When MgAlTaWN4 [Pmn21] is calculated with r²SCAN, the cell volume is 152.3 Å³ and the number of formula units Z is 2. When lutetium gold germanide (LuAuGe) [P6₃mc, hexagonal] is calculated with PBE, the unit cell volume is 122.8 Å³, the number of formula units Z is 2 and the volume per atom is 20.47 Å³. When tetragonal Nb₄N₃ is calculated with PET-OMAD-S (machine-learned potential), the cell volume V (14 atoms) is 163.4 Å³. When scandium nitride (Sc₂N) [P6₃mc, hexagonal] is calculated with HSE06, the unit cell volume is 95.71 Å³ and the number of formula units Z is 2. We ran r²SCAN on strontium iridium copper silicide (Sr₂Ir₂CuSi₃) [Amm2, orthorhombic] and found that its volume of the unit cell (16 atoms) is 314.2 Å³. When In₂Al₅As₆Sb [R3m, rhombohedral] is calculated with PBEsol, the volume of the conventional unit cell (hexagonal axes) is 1057 Å³ and the number of formula units Z is 3. We ran r²SCAN+rVV10 on iron palladium sulfide (Fe₂PdS₄) [Fd3̄m, cubic] and found that its unit cell volume is 895.4 Å³ and its number of atoms in the cell is 56. We ran LDA on the Pd-Al compound Pd₃Al [Pm3̄m, cubic] and found that its unit cell volume is 55.79 Å³, its number of formula units Z is 1 and its volume per atom is 13.95 Å³.